Calculated properties

With r²SCAN, we obtain for the 99Ru Mössbauer spectrum of erbium ruthenium silicide ErRu2Si2 in I4/mmm an isomer shift against Ru metal (Ru) of -0.28 mm/s, a quadrupole coupling (Ru) of 0.48 mm/s, a field gradient Vzz (Ru) of 6.25 ×10²¹ V/m² and a field gradient's asymmetry (Ru) of 0.00.